Simulation summary

r²SCAN with spin–orbit coupling gives p-type carriers in tetragonal gold iodide AuI (P42/ncm) a highest power factor normalised by the relaxation time at 300 K of 10 ×10¹⁰ W/(m K² s), a highest power factor normalised by the relaxation time at 600 K of 25 ×10¹⁰ W/(m K² s) and a highest power factor normalised by the relaxation time at 900 K of 39 ×10¹⁰ W/(m K² s).
r2SCAN predicts that orthorhombic bismuth gallium ruthenium oxide BiGa2RuO8 (Cmmm) has an elastic stiffness constant C44 of 99.8 GPa, an elastic stiffness constant C55 of 78.5 GPa and an elastic stiffness constant C66 of 43.2 GPa.
r2SCAN gives triclinic RbScHBP2O9 (P-1) a root mean square displacement (RMSD) of P along the crystallographic a axis at 298 K of 0.071 Å, a u_rms(P) along b at 298 K of 0.073 Å, a u_rms,∥c(P, 298 K) of 0.078 Å, a root mean square displacement (RMSD) of O along the crystallographic a axis at 298 K of 0.097 Å, a u_rms(O) along b at 298 K of 0.100 Å and a u_rms,∥c(O, 298 K) of 0.101 Å.
r²SCAN+rVV10 predicts that SrHg(110) on top of SrF2(110), fit 2 has a shortest interatomic distance across the interface of 2.46 Å and an interfacial dipole energy of 2.17 eV.
r2SCAN predicts that tetragonal LiAg2PO4 (I-4) has an energy separation ΔE to the next valence band of 0.11 eV.
r2SCAN gives orthorhombic intermetallic K3Na4Hg4 (Immm) an average Bader volume per K atom of 26.5 Å^3, an average Bader volume per Na atom of 13.8 Å^3 and an average Bader volume per Hg atom of 62.1 Å^3.
r²SCAN+D4 gives triclinic Bi4As4O11S (P-1) a compression modulus of 30 GPa.
r²SCAN+rVV10 predicts that an Y(0001) contact to single-layer ZrS3 (remark: the sheet didn't stay whole) has an unrelaxed W_sep of 6.145 J/m^2, an interlayer spacing at the contact of 1.691 Å, a WF of the contact of 3.330 eV and a vacuum level (VL) shift due to the added sheet of 1.354 eV.
r2SCAN predicts that hexagonal intermetallic ScNi2Zn3 (P6/mmm) has an ε″ (interband, 3 eV) of 17 and an ε″ (interband, 5 eV) of 4.5.
HSE06 with spin–orbit coupling gives free carriers (electrons) in rhombohedral ordered Cd0.8Zn0.2Se (R3m) a highest power factor normalised by the relaxation time at 300 K of 1.4 ×10¹⁰ W/(m K² s), a highest power factor normalised by the relaxation time at 600 K of 3.7 ×10¹⁰ W/(m K² s) and a highest power factor normalised by the relaxation time at 900 K of 6.6 ×10¹⁰ W/(m K² s).
r2SCAN gives NbFe2B (Cmcm) a mean Bader charge on niobium atoms of 1.16 e, a mean Bader charge on iron atoms of -0.10 e and a mean Bader charge on boron atoms of -0.97 e.
r²SCAN+U gives monoclinic rubidium neptunium tin bromide RbNpSn2Br8 (P2/m) a size of the spin moment per neptunium atom with spin-orbit interaction included of 3.65 Bohr magnetons and a spin contribution to the total magnetic moment with SOC of 3.88 μB per formula unit.
r2SCAN predicts that cubic intermetallic Ti6NbIn (Pm-3) has a Néel transition temperature of 77 K, a magnetic ordering temperature in the mean-field approximation of 205 K, a Weiss temperature of 143 K and an energy span of the magnon dispersion of 293 meV.
HSE06 gives a complex of O-site F and Si-site Zr in alpha-quartz SiO2 (P3221) a metastable transition level ε(+1/0) measured from the VBM of 5.91 eV, a metastable transition level ε(+1/0) measured down from the CBM of 1.87 eV, a metastable transition level ε(0/-1) measured from the VBM of 4.60 eV and a metastable transition level ε(0/-1) measured down from the CBM of 3.19 eV.
AMSET (on r²SCAN's bands) gives ScGaN2 (Pna21) an electron mobility (μe) in the PD of 40.9 cm²/Vs and a mobility μp of holes in the photodiode material of 2.8 cm²/Vs.
r2SCAN gives tetragonal intermetallic BaMg4Zn9 (I4/mcm) a density of states at the Fermi level of 0.21 per eV per atom.
r²SCAN+rVV10 with HSE06 band edges gives Te-site N in orthorhombic ScSbTe3 (Pnma) (site 4c at 0.49 0.25 0.62, in the growth that favours it most) a midgap formation energy of 1.16 eV.
r2SCAN gives monoclinic ordered ZnGeAs0.5P1.5 (C2) (at 600 K) a cubic anharmonic force as a percentage of the harmonic force at classical thermal displacements of 23, a four-phonon share of heat-carrying phonon scattering in per cent of 14 and a 100 × κC/(κP + κC) of 1.
r2SCAN predicts that HfNbSn (I4/mmm) has a compression modulus of 136 GPa.
r2SCAN predicts that hexagonal intermetallic NbNi6Al (P63/mmc) has a formation energy per atom of -0.31 eV atom⁻¹.
r2SCAN gives triclinic Li4PTe (P-1) a formation energy relative to the convex hull of 53 meV atom⁻¹, a cohesive energy of 2.91 eV atom⁻¹, a density of 2.60 g/cc and a formation energy per atom including spin-orbit coupling of -0.910 eV atom⁻¹.
r2SCAN gives orthorhombic intermetallic Ba3Au2Sn3 (Cmcm) a Ba 5p orbital occupancy per atom of 6.0, a mean energy of the filled barium 5p states measured from the Fermi level of -13.77 eV, an Au 5d orbital occupancy per atom of 9.7, a mean energy of the filled gold 5d states measured from the Fermi level of -4.42 eV, a Sn 5s orbital occupancy per atom of 1.7 and a mean energy of the filled tin 5s states measured from the Fermi level of -6.96 eV.
r2SCAN gives rock salt KH a distance between the nearest potassium and hydrogen atoms of 2.83 Å.
HSE06 gives In2AlNAs2 (P3m1) a formation energy per atom of -0.24 eV atom⁻¹.
r²SCAN with spin–orbit coupling predicts that rhombohedral zirconium iron silicide Zr3Fe8Si (R3m) has a spin magnetisation of 1.08 T.
r²SCAN shifted to the HSE06 gap gives monoclinic Cu2ZrTe2S (C2/m) a calculated offset of the absorption onset above the band gap of 0.21 eV, a threshold energy for direct absorption of 10 per micrometer of 1.81 eV, an optical absorption coefficient for vertical transitions at a wavelength of 589 nm of 18 per μm and a limiting efficiency of a 0.5-micrometre-thick solar cell based on the direct absorption spectrum of 22.3 %.
phonons alone in r²SCAN, at 300 K predicts that hexagonal aluminum zirconium nitride AlZr4N3 (P63/mmc) has an electronic mean free path ℓ at T = 300 K from r²SCAN, with any spin–orbit coupling correction included of 5.1 nm and a phonon-limited electrical resistivity at 300 K of 63.56 μΩ-cm.
r²SCAN+rVV10 predicts that the Mössbauer signal from 119Sn nuclei in triclinic gold tin antimonide Au3SnSb3 (P-1) has a tin isomer shift referenced to SnO2 or CaSnO3 of 2.63 mm/s, a quadrupole splitting (QS) at the Sn site of 0.72 mm/s, a principal EFG component Vzz at the Sn site of -8.45 ×10²¹ V/m² and an asymmetry parameter of the electric field gradient at Sn of 0.38.
r2SCAN predicts that YInSn2 (P4/mmm) has an Y 4d orbital occupancy per atom of 2.3, a mean energy of the filled yttrium 4d states measured from the Fermi level of -2.74 eV, an In 5s orbital occupancy per atom of 1.3, a mean energy of the filled indium 5s states measured from the Fermi level of -5.37 eV, an In 5p orbital occupancy per atom of 1.9 and a mean energy of the filled indium 5p states measured from the Fermi level of -3.66 eV.
PBEsol predicts that rhombohedral francium barium fluoride FrBaF3 (R3c) has a CBM effective mass of 0.42 mₑ.
r2SCAN gives orthorhombic gadolinium iridium silicide GdIrSi (Pnma) a net spin moment of 2.40 μ_B/atom.
r2SCAN gives double perovskite Pb2MgTeO6 (R-3) a principal EFG component Vzz at the Pb site of 5.02 ×10²¹ V/m², an asymmetry parameter of the electric field gradient at Pb of 0.00, a principal EFG component Vzz at the Mg site of 0.106 ×10²¹ V/m², an asymmetry parameter of the electric field gradient at Mg of 0.00, a Mg quadrupolar coupling constant CQ (absolute value) of 0.508 MHz and a position of the highest-frequency peak in the magnesium NQR spectrum of 0.152 MHz.